Computed values

CrCl2 in Pnnm was studied in PET-OMATPES (a learned potential that was trained on r2SCAN), at its own relaxed structure and not DFT's, where its unit cell volume equals 139.3 Å³ and its number of formula units Z equals 2.